Simulation summary

* rhombohedral PdInSn (R3m, rhombohedral), lattice fixed to that of AgInSn: PBEsol+DMFT Sommerfeld coefficient 2.952 mJ/(mol K²)
* Ti<sub>2</sub>Co<sub>7</sub>, (001) slab, film thickness ~12 Å: PBEsol+DMFT Sommerfeld coefficient 88.200 mJ/(mol K²)
* cubic AlRu<sub>7</sub> (Fm-3m, cubic): PBEsol+DMFT Sommerfeld coefficient 26.984 mJ/(mol K²)
* BaCuNiP4 (I-4m2): PBEsol+DMFT Sommerfeld coefficient 3.668 mJ/(mol K²)
* tetragonal La<sub>2</sub>PdZnAs<sub>2</sub>O<sub>2</sub> (P-4m2, tetragonal), -0.8% uniaxial strain parallel to [100]: PBEsol+DMFT Sommerfeld coefficient 9.992 mJ/(mol K²)
* tetragonal RhAl<sub>7</sub> (P4/mmm, tetragonal): PBEsol+DMFT Sommerfeld coefficient 6.336 mJ/(mol K²)
* tetragonal Ti<sub>4</sub>VN<sub>4</sub> (I4/m, tetragonal): PBEsol+DMFT Sommerfeld coefficient 18.774 mJ/(mol K²)
* Co2Pd2Ni3 (C2/m): PBEsol+DMFT Sommerfeld coefficient 181.93 mJ/(mol K²)